Task: estimate the r²SCAN+rVV10 result for Cs2TlScF6 (space group Fm-3m).
Answer: volume of the unit cell (40 atoms) 803.2 Å³

Task: estimate the r²SCAN+rVV10 result for MgScCl4 (space group P3m1).
Answer: volume of the unit cell (6 atoms) 132.1 Å³

Q: What does r2SCAN give for Sc2ZnC2 (space group I4/mmm)?
A: The volume of the unit cell (10 atoms) is 137.8 Å³ and the volume per atom is 13.78 Å³.

Task: estimate the PBEsol result for PbB2ZrO6 (space group R-3).
Answer: volume of the unit cell (hexagonal axes) 368.7 Å³, number of atoms in the cell 30 and volume per atom 12.29 Å³

Task: estimate the r2SCAN result for MoMnCo2 (space group Fm-3m).
Answer: volume of the unit cell (16 atoms) 202.7 Å³

Task: estimate the PBE+D3 result for CsErZnSe3 (space group Cmcm).
Answer: volume of the unit cell 696.5 Å³ and number of formula units Z 4

Task: estimate the r2SCAN result for LaFeCoP2 (space group I-4m2).
Answer: volume of the unit cell 158.1 Å³ and number of formula units Z 2

Task: estimate the PBE+D3(BJ) result for Hf3TiS8 (space group P-3m1).
Answer: volume of the unit cell (12 atoms) 248.0 Å³ and volume per atom 20.67 Å³

Task: estimate the SCAN result for MgO.
Answer: volume of the unit cell 74.25 Å³ and number of formula units Z 4

Q: What does PBEsol give for Ga8As7Sb (space group R3)?
A: The volume of the unit cell (hexagonal axes, 48 atoms) is 1039 Å³ and the volume per atom is 21.65 Å³.

Q: What does r2SCAN give for Rh2InSi (space group Pmmn)?
A: The volume of the unit cell (Z = 2) is 131.4 Å³.

Task: estimate the PET-MAD-S 1.6 (machine-learned potential) result for NbWSi4 (space group F222).
Answer: volume of the unit cell 332.2 Å³ and number of formula units Z 4

Task: estimate the PET-OMat-S (machine-learned potential) result for Y2CuTe (space group R3m).
Answer: volume of the unit cell (hexagonal axes) 321.6 Å³, number of atoms in the cell 12 and volume per atom 26.80 Å³

Task: estimate the r2SCAN result for Ge2TiSnO6 (space group Fm-3m).
Answer: volume of the unit cell (40 atoms) 488.5 Å³ and volume per atom 12.21 Å³

Q: What does r2SCAN give for Sc3AlN4 (space group I4/mmm)?
A: The volume of the unit cell is 172.4 Å³ and the number of atoms in the cell is 16.

Task: estimate the PET-OMat-S (machine-learned potential) result for KAlBiH (space group P3m1).
Answer: volume of the unit cell (Z = 1) 110.2 Å³ and volume per atom 27.55 Å³